Computed values

perovskite LaZrO2N, temp. 600 K by r²SCAN => 50% thermal conductivity accumulation frequency at 100 nm grain size 77 cm^-1, 90% thermal conductivity accumulation frequency at 100 nm grain size 377 cm^-1
K2BaCdAs2 (Pmc21) by r2SCAN+rVV10 => Vzz at the Ba nucleus 6.97 ×10²¹ V/m², EFG asymmetry (Ba) 0.09, size of the Ba NMR quadrupolar coupling CQ 39.8 MHz, highest ν_NQR(Ba) 19.9 MHz, Vzz at the Cd nucleus -5.35 ×10²¹ V/m², EFG asymmetry (Cd) 0.54
Al2 In1 Rh3 (P4/mmm) by MS-PBEl => electronic density of states near the Fermi level (within about 0.2 eV) 0.291 states/eV per atom
Fm-3m Pb(111) on R-3m YOF(0001) by r2SCAN+rVV10 => shortest film–substrate distance 3.04 Å, potential step due to the interface dipole 0.24 eV
Ta5WMn4 (P4/mmm) by r²SCAN => lattice parameter a 3.081 Å, cell length c 15.51 Å, theoretical density 14.76 g/cm3, nearest-neighbor distance averaged over all atoms 2.664 Å, shortest bond length from Mn to its first coordination sphere 2.652 Å, longest Mn bond length in the first coordination shell 2.660 Å
In1 La5 Se8 (I-4) by HSE06 => calculated band-gap energy 1.26 eV
Au1 Ga3 Ge2 In3 (P-62m) by r²SCAN => real part of the dielectric constant at a wavelength of 633 nm -34, ε2 at 633 nm 34
Cr1 In1 Mg1 O4 (P4_122), temp. 600 K by r2SCAN+U => cubic force at classical thermal amplitudes (% of harmonic) 22, four-phonon share of heat-carrying phonon scattering in per cent 5, coherences' conductivity κC as a percentage of total lattice thermal conductivity 6
delta-Ni2Al3 (P-3m1), temp. 300 K by r²SCAN => heat-carrier mean free path (median) 53 nm, thermal-conductivity-weighted median phonon group velocity 4.1 km s⁻¹, median relaxation time of heat-carrying phonons 11 ps
As1 Au1 Ca2 (Amm2) by HSE06 => calculated band-gap energy 0.00 eV
Cu1 Ga1 Hf2 (Amm2) by PBEsol => cell volume per atom 17.3 Å3/atom
Cu3Ag (P4/nmm) by r²SCAN => resistivity–mean free path product along the worst axis 8.60 ×10⁻¹⁶ Ω m²
Co1 Zn8 (I4/mmm) by r²SCAN => fractional change in magnetic moment per fractional change in volume 2.01, incompressibility K 104 GPa
K5HBr4 (I4/mmm) by r2SCAN+rVV10 => mean atoms-in-molecules (AIM) charge on K 0.83 e, mean atoms-in-molecules (AIM) charge on H -0.81 e, mean atoms-in-molecules (AIM) charge on Br -0.84 e
Ba1 Ge1 O6 Te1 (P-6c2) by r²SCAN => largest electro-optic tensor element rij 0.84 pm/V, (n³r)_max 5.26 pm/V, max. EO figure of merit n³r/εr (εr parallel to the field) 0.54 pm/V
N21 Sc8 Ti10 (C2/m) by r²SCAN => modulus of rigidity 124 GPa, Young's modulus 306 GPa